First-principles data

BaRh2Si2 [Fddd, #70] / r2SCAN / energy above the convex hull: 57 meV atom⁻¹ / cohesive energy per atom: 5.35 eV atom⁻¹ / density of states at the Fermi level: 0.55 per eV per atom / Sommerfeld constant without mass enhancement: 6.55 mJ/(mol K²) / density: 6.42 g/cc
VNiIr2 [P4/mmm] / r2SCAN / energy above the convex hull: 38 meV atom⁻¹ / cohesive energy per atom: 6.30 eV atom⁻¹ / density of states at the Fermi level: 0.87 per eV per atom / Sommerfeld constant without mass enhancement: 8.24 mJ/(mol K²) / density: 15.84 g/cc / ΔE_f with SOC: -0.409 eV atom⁻¹